DFT results

[PBEsol] TaWTi2 (F-43m, cubic), in the TaWMo2 lattice (remark: without LO-TO splitting): highest zone-center phonon frequency = 229 cm-1
[PET-OMAD-S (machine-learned potential)] magnesium germanium nitride (P3m1, trigonal) (remark: without LO-TO splitting): highest zone-center phonon frequency = 816 cm-1